Calculated properties

Calculations on Ce2Ge3O9 in P-1, #2 with r2SCAN+U yield a mean atoms-in-molecules (AIM) basin volume for Ce of 17.5 Å^3, a mean atoms-in-molecules (AIM) basin volume for Ge of 6.9 Å^3 and a mean atoms-in-molecules (AIM) basin volume for O of 13.0 Å^3.